Calculated properties

compound, space group, system, theory, result
Li2TeIBr5, Cm, -1% uniaxial strain along [100], PBEsol+D3(BJ), strain-induced change in total energy 0.356 meV atom⁻¹; uniaxial stress σ (positive in tension) -0.395 GPa
antifluorite Li2Te, -, -1.5% biaxial (001) strain at constant perpendicular cell length, PBEsol+D3(BJ), strain-induced change in total energy 2.289 meV atom⁻¹; avg. in-plane stress (+ = tension) -1.166 GPa